DFT results

TaNb3VN5 (P3m1); r2SCAN meta-GGA; volume of the unit cell 104.2 Å³; number of atoms in the cell 10
Sc6B2TlSn (Fm-3m); DFT-LDA; conventional cell volume 760.1 Å³; number of formula units Z 4
TlAgCdSe2 (P-3m1); r²SCAN+rVV10; conventional cell volume (Z = 2) 267.6 Å³; volume per atom 26.76 Å³
SnGeCSi5 (P222); r2SCAN meta-GGA; cell volume (8 atoms) 151.8 Å³
tetragonal CsMnSb₂ (I4/mmm); DFT (PBE); unit-cell volume 557.9 Å³; number of formula units Z 4
tetragonal B₃N₂As (I4̄m2); PET-OMAD-S (machine-learned potential); volume of the unit cell 97.25 Å³; number of formula units Z 2
Heusler Ni₂NbGa (Fm3̄m); DFT (PBE); unit cell volume 215.0 Å³; number of formula units Z 4
TlH2PO3 (Pna21); r2SCAN meta-GGA; unit cell volume (Z = 4) 404.3 Å³; volume per atom 14.44 Å³
trigonal cadmium(II) selenide (P3₁21); DFT-LDA (remark: doubtful); unit cell volume 131.7 Å³; number of formula units Z 3
orthorhombic BaNdAuSe₂S (Cmcm); r²SCAN+rVV10; unit-cell volume 631.9 Å³; number of atoms in the cell 24; volume per atom 26.33 Å³
orthorhombic Ti₂WSn (Cmcm); r2SCAN meta-GGA; unit cell volume (Z = 4) 274.4 Å³; volume per atom 17.15 Å³
Ag2CdSiTe2Se2 (C2); r2SCAN meta-GGA; unit cell volume (16 atoms) 455.4 Å³; volume per atom 28.46 Å³
tetragonal LaPt₄ (I4/mmm); HSE06 hybrid DFT; unit cell volume (Z = 2) 190.2 Å³
monoclinic Au₂CdSiSe₃Te (Cm); HSE06 hybrid DFT; unit cell volume 425.7 Å³; number of formula units Z 2
monoclinic ScAlSe₃ (C2/m); r²SCAN+rVV10; unit cell volume (20 atoms) 501.8 Å³
hexagonal Fe₃Sn (P6₃/mmc); DFT (PBEsol); cell volume (8 atoms) 106.0 Å³; volume per atom 13.25 Å³
cubic SnCuGe (F4̄3m); DFT-LDA; unit cell volume 223.5 Å³; number of formula units Z 4
monoclinic Sr₃Pt₁₇Au₅ (C2/m); DFT (PBEsol); volume of the unit cell (50 atoms) 912.0 Å³
Au3O (P-31m); CHGNet 0.3.0 (machine-learned potential); unit cell volume (8 atoms) 131.7 Å³
monoclinic Bi₂S₂Se (P2/m); RPBE+D3; unit cell volume (Z = 2) 277.3 Å³
monoclinic CuOsO₃ (C2/m); r²SCAN+U; unit cell volume (20 atoms) 281.0 Å³; volume per atom 14.05 Å³
hexagonal InAlS₃ (P6₃/mmc); revPBE+D3(BJ); conventional cell volume (Z = 2) 200.4 Å³
BeSiN2 (P-4m2); DFT (PBE); unit-cell volume 33.72 Å³; number of atoms in the cell 4
AgZr2 (Cmmm); PET-MAD-S 1.6 (machine-learned potential); cell volume 247.8 Å³; number of atoms in the cell 12